Calculated properties

Calculations on CeSn3 in Pm-3m with vdW-DF-cx yield a volume of the unit cell (4 atoms) of 100.9 Å³.
Calculations on PtCo2CuAl4 in No. 139 with DFT (r2SCAN) yield a unit cell volume (Z = 2) of 203.5 Å³.
With r²SCAN+rVV10, we obtain for Hg5SbTe4 in No. 119 a unit cell volume of 687.6 Å³ and a number of atoms in the cell of 20.
With hybrid DFT (HSE06), we obtain for Nb2Pt in No. 140 a unit-cell volume (12 atoms) of 210.0 Å³.
Calculations on Ti2Mo2CN3 in No. 194 with DFT (r2SCAN) yield a unit cell volume (Z = 2) of 156.8 Å³ and a volume per atom of 9.800 Å³.
With PET-OMat-S (machine-learned potential), we obtain for La4Co2SiGe3 in No. 8 a unit cell volume (20 atoms) of 461.6 Å³ and a volume per atom of 23.08 Å³.
With HISS, we obtain for Cu3S2 in No. 155 a unit cell volume (hexagonal axes) of 233.3 Å³, a number of atoms in the cell of 15 and a volume per atom of 15.55 Å³.
Calculations on Zr2TiN4 in No. 62 with DFT (r2SCAN) yield a volume of the conventional unit cell (28 atoms) of 318.1 Å³.